First-principles data

Q: What does r2SCAN give for NaCl-type InAs?
A: The constant-volume heat capacity at 50 K is 26.8 J/(mol K), the constant-volume heat capacity at 100 K is 41.4 J/(mol K), the constant-volume heat capacity at 200 K is 47.6 J/(mol K), the constant-volume heat capacity at 298 K is 48.8 J/(mol K), the constant-volume heat capacity at 600 K is 49.6 J/(mol K) and the constant-volume heat capacity at 1000 K is 49.8 J/(mol K).
Measurements on InAs (cubic, F-43m) find a heat capacity of 48 J/(mol K) (273 K).

Task: estimate the r2SCAN result for La3BiO7 in Cmcm.
Answer: constant-volume heat capacity at 50 K 53 J/(mol K), constant-volume heat capacity at 100 K 118 J/(mol K), constant-volume heat capacity at 200 K 196 J/(mol K), constant-volume heat capacity at 298 K 231 J/(mol K), constant-volume heat capacity at 600 K 262 J/(mol K) and constant-volume heat capacity at 1000 K 270 J/(mol K)

Q: What does r2SCAN give for U2OsAl3 in P63/mmc?
A: The constant-volume heat capacity at 50 K is 46.8 J/(mol K), the constant-volume heat capacity at 100 K is 87.6 J/(mol K), the constant-volume heat capacity at 200 K is 124.8 J/(mol K), the constant-volume heat capacity at 298 K is 137.4 J/(mol K), the constant-volume heat capacity at 600 K is 146.4 J/(mol K) and the constant-volume heat capacity at 1000 K is 148.2 J/(mol K).

Task: estimate the r2SCAN result for Nb5N6 in P63/mcm.
Answer: constant-volume heat capacity at 50 K 21 J/(mol K), constant-volume heat capacity at 100 K 70 J/(mol K), constant-volume heat capacity at 200 K 152 J/(mol K), constant-volume heat capacity at 298 K 200 J/(mol K), constant-volume heat capacity at 600 K 252 J/(mol K) and constant-volume heat capacity at 1000 K 266 J/(mol K)

Task: estimate the r2SCAN+U result for Co2GeO4 in R-3m.
Answer: constant-volume heat capacity at 50 K 13.3 J/(mol K), constant-volume heat capacity at 100 K 48.3 J/(mol K), constant-volume heat capacity at 200 K 103.6 J/(mol K), constant-volume heat capacity at 298 K 132.3 J/(mol K), constant-volume heat capacity at 600 K 161.7 J/(mol K) and constant-volume heat capacity at 1000 K 169.4 J/(mol K)

Q: What does r2SCAN give for Ho2O2Se in P-3m1?
A: The constant-volume heat capacity at 50 K is 26.0 J/(mol K), the constant-volume heat capacity at 100 K is 59.0 J/(mol K), the constant-volume heat capacity at 200 K is 93.0 J/(mol K), the constant-volume heat capacity at 298 K is 107.5 J/(mol K), the constant-volume heat capacity at 600 K is 120.0 J/(mol K) and the constant-volume heat capacity at 1000 K is 123.0 J/(mol K).

Q: What does r2SCAN+U give for Sr2CrOsO6 in R-3?
A: The constant-volume heat capacity at 50 K is 34 J/(mol K), the constant-volume heat capacity at 100 K is 91 J/(mol K), the constant-volume heat capacity at 200 K is 162 J/(mol K), the constant-volume heat capacity at 298 K is 197 J/(mol K), the constant-volume heat capacity at 600 K is 233 J/(mol K) and the constant-volume heat capacity at 1000 K is 243 J/(mol K).

Task: estimate the r2SCAN+U result for kagome-staircase Ni3V2O8.
Answer: constant-volume heat capacity at 50 K 22 J/(mol K), constant-volume heat capacity at 100 K 87 J/(mol K), constant-volume heat capacity at 200 K 187 J/(mol K), constant-volume heat capacity at 298 K 239 J/(mol K), constant-volume heat capacity at 600 K 296 J/(mol K) and constant-volume heat capacity at 1000 K 313 J/(mol K)